Simulation summary

Q: What does DFT (r2SCAN) give for Ba1 Ga2 Rh3 [P6/mmm]?
A: The magnetic moment per formula unit is 0.00 μB.

Task: estimate the r2SCAN+U result for Cr1 Ga1 O4 Zn1 [Imma].
Answer: total spin moment 0.00 μB/formula unit

Task: estimate the DFT-PBEsol result for Cl6 Fe1 K1 Y1 [P312] (remark: another spin order may be lower).
Answer: net moment per formula unit 4.00 μB

Q: What does DFT (LDA) give for Cu3 Ni5 [I4/mmm] (remark: another spin order may be lower)?
A: The total magnetic moment is 2.00 μB per formula unit.